r2SCAN run on CrCo5 (Amm2) finished: Cr 3d electron count per atom (filled states) = 5.1, Cr 3d-band center vs. EF (occupied states) = -2.58 eV, Co 3d electron count per atom (filled states) = 7.8, Co 3d-band center vs. EF (occupied states) = -2.67 eV
r2SCAN run on RhGeTe (P21/c) finished: E_hull = 0.0 meV per atom, cohesive energy = 4.38 eV per atom, density = 8.34 g cm⁻³, heat of formation with spin-orbit effects included = -0.511 eV per atom
rVV10 run on AuGaSSe (P63mc) finished: average DOS within approximately ±0.2 eV of the Fermi level = 0.796 states/eV per atom
r2SCAN+U run on LaBi3Mn4O12 (Pm) finished: Curie temperature TC = 209 K, mean-field ordering temperature = 303 K, Weiss temperature θW = 303 K, bandwidth of the spin-wave dispersion = 78 meV, quadratic spin-wave dispersion coefficient = 93 meV Å², exchange stiffness parameter = 2.4 pJ/m